Calculated properties

formula, space group, theory, result
C5H7ClN2NiO4, Pna21, r2SCAN+rVV10, average Bader volume per Ni atom 9.0 Å^3; average Bader volume per C atom 8.6 Å^3; average Bader volume per O atom 17.0 Å^3; average Bader volume per N atom 12.3 Å^3; average Bader volume per H atom 3.6 Å^3; average Bader volume per Cl atom 31.7 Å^3
CaLaIr4, F-43m, DFT-r2SCAN, average Bader volume per Ca atom 12.1 Å^3; average Bader volume per La atom 18.9 Å^3; average Bader volume per Ir atom 20.0 Å^3
AgNO2, Imm2, r2SCAN+rVV10, average Bader volume per Ag atom 18.1 Å^3; average Bader volume per N atom 8.7 Å^3; average Bader volume per O atom 12.2 Å^3
La6SiSb2S3, C2/m, r2SCAN+rVV10, average Bader volume per La atom 23.6 Å^3; average Bader volume per Si atom 36.3 Å^3; average Bader volume per Sb atom 41.2 Å^3; average Bader volume per S atom 30.5 Å^3
Rb6OCl4, R-3c, r2SCAN+rVV10, average Bader volume per Rb atom 28.0 Å^3; average Bader volume per O atom 18.8 Å^3; average Bader volume per Cl atom 38.6 Å^3
Ba3Au3Ga, C2/m, DFT-r2SCAN, average Bader volume per Ba atom 29.8 Å^3; average Bader volume per Au atom 36.0 Å^3; average Bader volume per Ga atom 22.3 Å^3
MgSnO3, R3c, DFT-r2SCAN, average Bader volume per Mg atom 4.7 Å^3; average Bader volume per Sn atom 10.1 Å^3; average Bader volume per O atom 13.6 Å^3
RbZnIF2, Cmcm, r2SCAN+rVV10, average Bader volume per Rb atom 27.1 Å^3; average Bader volume per Zn atom 10.8 Å^3; average Bader volume per I atom 53.9 Å^3; average Bader volume per F atom 16.6 Å^3
BaMgAgAl, R3m, DFT-r2SCAN, average Bader volume per Ba atom 34.2 Å^3; average Bader volume per Mg atom 9.8 Å^3; average Bader volume per Ag atom 38.3 Å^3; average Bader volume per Al atom 35.9 Å^3
TbRhO3, Pnma, DFT-r2SCAN, average Bader volume per Tb atom 12.9 Å^3; average Bader volume per Rh atom 11.6 Å^3; average Bader volume per O atom 10.9 Å^3
Pt6Zn5Ge, Immm, DFT-r2SCAN, average Bader volume per Pt atom 18.4 Å^3; average Bader volume per Zn atom 10.2 Å^3; average Bader volume per Ge atom 11.4 Å^3
Bi4Mg(P2O7)4, P1, DFT-r2SCAN, average Bader volume per Bi atom 17.5 Å^3; average Bader volume per Mg atom 5.1 Å^3; average Bader volume per P atom 2.9 Å^3; average Bader volume per O atom 17.1 Å^3
C9H6IN, P21/c, r2SCAN+rVV10, average Bader volume per C atom 10.6 Å^3; average Bader volume per H atom 6.6 Å^3; average Bader volume per N atom 15.6 Å^3; average Bader volume per I atom 42.2 Å^3
Nb4CN, C2/m, DFT-r2SCAN, average Bader volume per Nb atom 15.5 Å^3; average Bader volume per C atom 11.1 Å^3; average Bader volume per N atom 10.2 Å^3
Zr2Pt9Al, P4/mmm, DFT-r2SCAN, average Bader volume per Zr atom 11.3 Å^3; average Bader volume per Pt atom 17.9 Å^3; average Bader volume per Al atom 5.7 Å^3
Yb2Cu2Al, Immm, DFT-r2SCAN, average Bader volume per Yb atom 17.6 Å^3; average Bader volume per Cu atom 21.7 Å^3; average Bader volume per Al atom 19.8 Å^3
Ba2SiAs2, P21/c, r2SCAN+rVV10, average Bader volume per Ba atom 28.3 Å^3; average Bader volume per Si atom 19.7 Å^3; average Bader volume per As atom 38.4 Å^3
Mg17Al12, I-43m, DFT-r2SCAN, average Bader volume per Mg atom 8.3 Å^3; average Bader volume per Al atom 35.9 Å^3
LaPtAg, Pnma, DFT-r2SCAN, average Bader volume per La atom 21.3 Å^3; average Bader volume per Pt atom 26.2 Å^3; average Bader volume per Ag atom 20.6 Å^3
MgCuGa2, R3m, DFT-r2SCAN, average Bader volume per Mg atom 6.7 Å^3; average Bader volume per Cu atom 18.3 Å^3; average Bader volume per Ga atom 21.5 Å^3
RbNa2Ag3As2, R-3m, r2SCAN+rVV10, average Bader volume per Rb atom 27.3 Å^3; average Bader volume per Na atom 10.7 Å^3; average Bader volume per Ag atom 24.7 Å^3; average Bader volume per As atom 35.7 Å^3
MgGaAlS4, I-4, DFT-r2SCAN, average Bader volume per Mg atom 6.4 Å^3; average Bader volume per Ga atom 12.5 Å^3; average Bader volume per Al atom 5.2 Å^3; average Bader volume per S atom 32.7 Å^3
Na7Ta(SO4)6, R-3, DFT-r2SCAN, average Bader volume per Na atom 9.1 Å^3; average Bader volume per Ta atom 8.9 Å^3; average Bader volume per S atom 3.6 Å^3; average Bader volume per O atom 16.8 Å^3
RbMnVO4, P63, r2SCAN+U, average Bader volume per Rb atom 27.4 Å^3; average Bader volume per Mn atom 12.7 Å^3; average Bader volume per V atom 7.7 Å^3; average Bader volume per O atom 18.7 Å^3
PuRh3, Pm-3m, DFT-r2SCAN, average Bader volume per Pu atom 16.4 Å^3; average Bader volume per Rh atom 16.2 Å^3
LiEu2, I4/mmm, DFT-r2SCAN, average Bader volume per Li atom 5.0 Å^3; average Bader volume per Eu atom 48.1 Å^3
K3Tl3SrI8, R-3m, r2SCAN+rVV10, average Bader volume per K atom 22.9 Å^3; average Bader volume per Tl atom 34.1 Å^3; average Bader volume per Sr atom 20.6 Å^3; average Bader volume per I atom 56.7 Å^3
MnNi5Si, P4/mmm, DFT-r2SCAN, average Bader volume per Mn atom 10.3 Å^3; average Bader volume per Ni atom 12.1 Å^3; average Bader volume per Si atom 10.3 Å^3
Li2TlInS4, I-4, DFT-r2SCAN, average Bader volume per Li atom 3.7 Å^3; average Bader volume per Tl atom 24.2 Å^3; average Bader volume per In atom 19.1 Å^3; average Bader volume per S atom 33.9 Å^3
SiH2, P21/m, r2SCAN+rVV10, average Bader volume per Si atom 14.7 Å^3; average Bader volume per H atom 12.7 Å^3
ScTa2C3, Immm, DFT-r2SCAN, average Bader volume per Sc atom 8.5 Å^3; average Bader volume per Ta atom 10.9 Å^3; average Bader volume per C atom 12.7 Å^3
Na2PdSe2, Cmc21, DFT-r2SCAN, average Bader volume per Na atom 9.9 Å^3; average Bader volume per Pd atom 23.3 Å^3; average Bader volume per Se atom 34.7 Å^3